Computed values

Crystal & Symmetry & System & Theory & Remark & Result \\
\hline
In$_{3}$Ga$_{2}$P$_{5}$ & No. 5 & neutral In vacancy (VIn) (site 2 of 2), cell size N$_{atoms}$ = 30 & DD-RSH-CAM & doubtful: the moment doesn't fit the electron count, so bands are partly filled on this k-mesh & theoretical max. energy gap near E$_{F}$ 0.895 eV; theoretical E$_{gap}$ (HOMO-LUMO) 0.000 eV; total magnetic moment per cell 2.75 Bohr magnetons; maximum local spin moment 0.421 Bohr magnetons \\
BaYAgSSe$_{2}$ & No. 63 & Sb atom occupying a Se lattice site (SbSe), 1 out of 12 & HSE & doubtful & theoretical max. energy gap near E$_{F}$ 1.119 eV; total magnetic moment per cell 1 Bohr magnetons; maximum local spin moment 0.299 Bohr magnetons \\